| Compound | Symmetry | System | Method | Result |
|---|---|---|---|---|
| HfFe4Zr | F-43m | +1% [001] uniaxial strain | r²SCAN+rVV10 | DOS within ~0.2 eV of EF 0.531 states/eV per atom; spin polarization ratio near the Fermi energy 3.50 %; maximum local spin moment 2.464 Bohr magnetons; orbital magnetic moment of the most magnetic element 0.047 Bohr magnetons; strain energy Es 0.909 meV/atom; stress along the uniaxial loading direction (positive for tension) 2.004 GPa |
| Ca5Sb3F | I4/mcm | - | r²SCAN+rVV10 | B/G 1.48; speed of sound (longitudinal) 4.61 km/s; shear sound velocity 2.74 km/s; average sound speed v_avg 3.04 km/s; Debye temperature TD 300 K; minimal lattice thermal conductivity (k_min) 0.62 W/(m·K) |